Formula & Space group & Method & Result \\
\hline
triclinic C$_{32}$H$_{26}$CoF$_6$N$_4$O$_6$ & P-1 & r2SCAN+rVV10 & mean N Bader volume 12.5 Å3; mean H Bader volume 5.2 Å3; mean Co Bader volume 9.4 Å3; mean C Bader volume 9.7 Å3; mean O Bader volume 16.0 Å3; mean F Bader volume 15.8 Å3 \\
orthorhombic CsLiBaF$_4$ & Cmcm & r2SCAN & mean Cs Bader volume 30.1 Å3; mean Li Bader volume 3.1 Å3; mean Ba Bader volume 24.4 Å3; mean F Bader volume 15.3 Å3 \\
monoclinic CuAgAl & P2$_1$/m & r2SCAN & mean Cu Bader volume 14.5 Å3; mean Ag Bader volume 19.0 Å3; mean Al Bader volume 9.9 Å3 \\
tetragonal Au$_8$Si & I4/mmm & r2SCAN & mean Au Bader volume 17.7 Å3; mean Si Bader volume 13.9 Å3 \\